Calculated properties

r2SCAN run on MnNiIr2 (I4/mmm) finished: imaginary part of the interband dielectric function at 3 eV = 20, imaginary part of the interband dielectric function at 5 eV = 6.1
r2SCAN run on La3Mg5 (Cmmm) finished: imaginary part of the interband dielectric function at 0.5 eV = 60, imaginary part of the interband dielectric function at 0.75 eV = 53, imaginary part of the interband dielectric function at 1 eV = 41, imaginary part of the interband dielectric function at 1.25 eV = 29, imaginary part of the interband dielectric function at 1.5 eV = 21, imaginary part of the interband dielectric function at 2 eV = 17
r2SCAN run on TiIrZn (P-3m1) finished: imaginary part of the interband dielectric function at 0.5 eV = 45, imaginary part of the interband dielectric function at 0.75 eV = 41, imaginary part of the interband dielectric function at 1 eV = 32, imaginary part of the interband dielectric function at 1.25 eV = 30, imaginary part of the interband dielectric function at 1.5 eV = 32, imaginary part of the interband dielectric function at 2 eV = 26
r2SCAN run on BaNi3 (P63/mmc) finished: imaginary part of the interband dielectric function at 3 eV = 11, imaginary part of the interband dielectric function at 5 eV = 3.5
r2SCAN run on YRuGeSi (P2_1/m) finished: imaginary part of the interband dielectric function at 3 eV = 15, imaginary part of the interband dielectric function at 5 eV = 9.0
r2SCAN run on LaRuB4 (Pbam) finished: imaginary part of the interband dielectric function at 3 eV = 13, imaginary part of the interband dielectric function at 5 eV = 10
r2SCAN run on Ca3Pd4Si2 (C2/m) finished: imaginary part of the interband dielectric function at 3 eV = 6.1, imaginary part of the interband dielectric function at 5 eV = 5.2
r2SCAN run on Mg2Zr3Pd3 (P6_3/mcm) finished: imaginary part of the interband dielectric function at 3 eV = 9.7, imaginary part of the interband dielectric function at 5 eV = 7.5
r2SCAN run on Mg2IrCu3 (R-3m) finished: imaginary part of the interband dielectric function at 3 eV = 9.0, imaginary part of the interband dielectric function at 5 eV = 6.8
r2SCAN run on Rh3Pt4Cu2 (C2/m) finished: imaginary part of the interband dielectric function at 3 eV = 14, imaginary part of the interband dielectric function at 5 eV = 5.0
r2SCAN run on ZrTiSn (P4/nmm) finished: imaginary part of the interband dielectric function at 0.5 eV = 25, imaginary part of the interband dielectric function at 0.75 eV = 27, imaginary part of the interband dielectric function at 1 eV = 29, imaginary part of the interband dielectric function at 1.25 eV = 27, imaginary part of the interband dielectric function at 1.5 eV = 24, imaginary part of the interband dielectric function at 2 eV = 20
r2SCAN run on Y6Zn2Sb (Immm) finished: imaginary part of the interband dielectric function at 0.5 eV = 59, imaginary part of the interband dielectric function at 0.75 eV = 51, imaginary part of the interband dielectric function at 1 eV = 36, imaginary part of the interband dielectric function at 1.25 eV = 27, imaginary part of the interband dielectric function at 1.5 eV = 20, imaginary part of the interband dielectric function at 2 eV = 15
r2SCAN+rVV10 run on Sn4AsSeS2 (P2/m) finished: imaginary part of the interband dielectric function at 3 eV = 20, imaginary part of the interband dielectric function at 5 eV = 5.1
r2SCAN+rVV10 run on La3Ge3Cl2 (C2/m) finished: imaginary part of the interband dielectric function at 3 eV = 11, imaginary part of the interband dielectric function at 5 eV = 6.4
r2SCAN run on Sc2CoIr (P4/mmm) finished: imaginary part of the interband dielectric function at 3 eV = 15, imaginary part of the interband dielectric function at 5 eV = 14
r2SCAN run on Mg7Al10 (R-3m) finished: imaginary part of the interband dielectric function at 3 eV = 8.5, imaginary part of the interband dielectric function at 5 eV = 1.6